Simulation summary

crystal	symmetry	theory	result
AlPbP	R3m	r²SCAN	volume of the conventional unit cell (hexagonal axes) 463.6 Å³; number of formula units Z 6
tetragonal B2TaNbO8	I-4m2	PBE	conventional cell volume 217.7 Å³; number of formula units Z 2; volume per atom 9.071 Å³
rhombohedral HfSnO3	R-3c	r2SCAN+rVV10	unit cell volume (hexagonal axes, Z = 6) 405.9 Å³
GdPdZn2Al	Imm2	PBEsol	unit cell volume (10 atoms) 180.5 Å³
monoclinic Lu2GeSiO7	Cm	MACE-MPA-0 (machine-learned potential)	cell volume V (22 atoms) 290.8 Å³
NiAs-type vanadium monotelluride	-	r2SCAN+rVV10	unit cell volume (4 atoms) 90.76 Å³
ThCr2Si2-type BaRh2As2	I4/mmm	r²SCAN	volume of the unit cell (10 atoms) 214.0 Å³
MnAu3Sn4	P3m1	r²SCAN	cell volume V (8 atoms) 185.5 Å³
Cu4Ga3AlTe8	C2	r2SCAN+rVV10	cell volume (32 atoms) 863.7 Å³; volume per atom 26.99 Å³
muriate of potash (KCl)	-	revPBE	unit cell volume 281.3 Å³; number of formula units Z 4
tetragonal PdAgZn2	P4/mmm	PBEsol	unit cell volume 57.98 Å³; number of atoms in the cell 4; volume per atom 14.50 Å³
rhombohedral YLuAl2O6	R3	MACE-MPA-0 (machine-learned potential)	volume of the conventional unit cell (hexagonal axes) 341.7 Å³; number of atoms in the cell 30